r2SCAN+rVV10 predicts that GdBiI₆ [C2] has a formation energy relative to the convex hull of 4 meV atom⁻¹, an energy of cohesion of 2.99 eV/atom, a calculated density of 5.40 g/cc and a formation energy E_f calculated with spin–orbit coupling (SOC) of -1.000 eV/atom. HSE gives a magnesium–magnesium defect pair (MgSi–MgSi) in quartz (SiO₂) [P3₂21] (remark: Mg_Si–Mg_Si can rearrange into a lower defect; the host may rearrange around Mg_Si(+1); a lower state of Mg_Si(+1) may be missing) a binding energy (p-type limit, EF = Ev, > 0 is attractive) of 1.79 eV. MACE-MPA-0 (machine-learned potential) predicts that YNbO₄ [I4₁/amd] has a frequency of the lowest Γ-point optical mode (negative values denote imaginary frequencies) of 88.10 cm⁻¹. r²SCAN predicts that La₂MgAu₃Sn₄ [P4̄m2] has a free-carrier plasma energy without interband screening of 3.77 eV, a minimum unscreened plasma energy over polarizations of 1.78 eV, a position of the lowest plasmon resonance of 12.54 eV, a fraction of incident sunlight absorbed by an opaque specimen of 43 %, a daylight transmission at 10 nm thickness of 21 % and a width of the photon-energy range with hyperbolic dispersion of 0.03 eV. r2SCAN+rVV10 gives Pmc21 ScAlN2(100) [wurtzite (11-20)] on P-3m1 Ba5Ta4O15(0001) an ideal work of separation of 0.83 J/m2, a shortest nearest-neighbour distance across the interface of 2.27 Å and an interface dipole Δ of 1.24 eV. r2SCAN+rVV10 predicts that Cr(110) on Bi2O3(010) (bismite structure) (remark: the interface didn't stay intact) has an interfacial distance of 1.13 Å. r²SCAN predicts that rock-salt AmP has an Am local moment of 5.95 μ_B and a P local moment of -0.31 μ_B. r²SCAN predicts that ordered YNi₂As₀.₅P₁.₅ [P4̄m2] has an Y 4d PDOS per atom integrated over occupied states of 2.3, a Ni 3d PDOS per atom integrated over occupied states of 8.9, a Ni 3d-band center vs. EF (occupied states) of -2.55 eV, an As 4s PDOS per atom integrated over occupied states of 1.6, an As 4s-band center vs. EF (occupied states) of -12.24 eV and an As 4p PDOS per atom integrated over occupied states of 3.6. r²SCAN predicts that Li₆Sr₃Nb₂O₁₁ [Pmma] (T = 300 K) has a lattice thermal conductivity along the a axis within a single 100 nm grain of 2.2 W/m·K, a κL along b in a single 100 nm grain of 1.9 W/m·K and a lattice thermal conductivity along the c axis within a single 100 nm grain of 1.8 W/m·K. r2SCAN+rVV10 gives monazite-type CaSeO4 [P21/c] a B0 of 75 GPa. r²SCAN gives a Ba₃B₆O₁₁F₂(101̄) slab [P2₁] (terminated by 3 O over O, from the bulk band edges) a surface ionization potential of 6.74 eV. r²SCAN predicts that Sc₅As₄Te [Immm] has a free-carrier plasma energy without interband screening of 3.08 eV, a minimum unscreened plasma energy over polarizations of 2.47 eV, a position of the lowest plasmon resonance of 0.84 eV, an extent of the optically clear region above the plasmon energy of 0.00 eV, a fraction of incident sunlight absorbed by an opaque specimen of 60 % and a daylight transmission at 10 nm thickness of 34 %. r2SCAN+rVV10 shifted to the HSE06 gap gives C₂₀H₄₀CuN₆O₆ [P1̄] a long-wavelength limit of the optical refractive index n∞ of 1.62, a clamped-ion dielectric permittivity ε(∞) of 2.62, an index of refraction n for 589 nm light of 1.63, a Δn(λ → ∞) of 0.064, a double refraction for 589 nm light of 0.068 and a νd of 62. r²SCAN predicts that La2Ti3O9 [C2/m] has a volume per atom of 12.5 Å3/atom. r²SCAN predicts that YSe [P6₃/mmc] has a shear modulus of elasticity of 45.2 GPa, a modulus of elasticity in tension of 115 GPa, a Poisson ratio of 0.27, a calculated density of 5.78 g/cc, a bulk modulus B of 83.2 GPa and an AU of 0.71. As measured, YSe (Fm-3m) has a bulk modulus of 82 GPa. r²SCAN gives AgCu2AsTe4 [I-42m] a frequency of the lowest Γ-point optical mode (negative values denote imaginary frequencies) of 36.16 cm⁻¹. r²SCAN predicts that Cd₃Sn₂Se₂Te₃ [C2/m] (biaxial ε∥ = -1.5%, (001) plane) has a density of electronic states g(E) within roughly 0.2 eV on either side of the Fermi level of 0.091 states/eV per atom, a ΔE vs. the undeformed cell of 3.226 meV atom⁻¹ and an average in-plane stress (tensile positive) of -1.256 GPa. r2SCAN+U+rVV10 predicts that Co₂PuI₈ [P1̄] has a density of states at the Fermi level of 0.57 per eV per atom. HSE06 + spin-orbit coupling predicts that negative charge carriers (e⁻) in tetragonal SrZrO₃ has a Seebeck coefficient at 300 K and a carrier concentration of 1e+18 cm⁻³ of -537 uV/K, a Seebeck coefficient at 300 K and a carrier concentration of 1e+19 cm⁻³ of -342 uV/K, a Seebeck coefficient at 300 K and a carrier concentration of 1e+20 cm⁻³ of -165 uV/K and a Seebeck coefficient at 300 K and a carrier concentration of 1e+21 cm⁻³ of -52 uV/K. HSE predicts that MnSc₂SnO₆ [R3] has a theoretical bandgap of 3.62 eV. r²SCAN gives Ba3Hf3Si2O13 [P-62m] a volume per atom of 14.4 Å3/atom. r²SCAN gives a neutral strontium-site vacancy (VSr) in Sr₇Zr(BO₃)₆ [R3̄] (18f site at (0.04, 0.46, 0.32), Sr-rich conditions) an unrelaxed formation energy E_f of 10.87 eV and a total magnetic moment change ΔM of 2 μ_B. r2SCAN+U predicts that CaMn2F6 [P42/mnm] has a formation energy relative to the convex hull of 32 meV atom⁻¹ and a calculated density of 3.47 g/cc. r²SCAN gives ErPdTl [P-62m] a ρλ along the worst axis of 28.8 ×10⁻¹⁶ Ω m². r2SCAN+rVV10 with HSE06 band edges gives cadmium-site lithium (LiCd) in ordered CdGe₀.₅Si₀.₅As₂ [I4̄] (2c (0, 0.5, 0.25)) an acceptor level (0/−) above Ev of 0.02 eV and an acceptor level (0/−) below Ec of 0.99 eV. r²SCAN predicts that copper-site platinum (PtCu) (site 1 of 2) in Cu₃SbS₄ [Pmn2₁] (1 out of 12) has a density of electronic states g(E) within roughly 0.4 eV on either side of the Fermi level of 0.315 states/eV per atom. r²SCAN predicts that YSc₄Rh₂ [P2₁/m] has a μ0M of 0.038 T and a degree of spin polarisation at the Fermi energy of -3 %. r2SCAN+rVV10 predicts that La2C [Cmce] has a volume per atom of 27.5 Å3/atom. r2SCAN+rVV10 predicts that VO(PO₄) [P4/n] has an electric field gradient (EFG) Vzz at vanadium nuclei of 2.63 ×10²¹ V/m², a η of the EFG at V of 0.00, a magnitude of the V quadrupole coupling constant of 3.31 MHz, a highest NQR transition frequency for V of 0.710 MHz, an electric field gradient (EFG) Vzz at phosphorus nuclei of 1.74 ×10²¹ V/m² and a η of the EFG at P of 0.00. r²SCAN predicts that Mo₅CoPd₃Pt [Pmm2] has a formation energy from the elements of 0.01 eV/atom. r²SCAN predicts that Sr₂RhCuZn₆ [Fm3̄m] has a Drude plasma energy ħΩ_p of 3.47 eV, a root-mean-square Fermi velocity of 5.64 ×10⁵ m/s and a ρ0 × λ of 25.1 ×10⁻¹⁶ Ω m². r²SCAN predicts that Nd₃GaO₆ [Cmc2₁] has a one-dimensional rms displacement of Nd atoms at 298 K of 0.068 Å, a one-dimensional rms displacement of Ga atoms at 298 K of 0.069 Å and a one-dimensional rms displacement of O atoms at 298 K of 0.081 Å.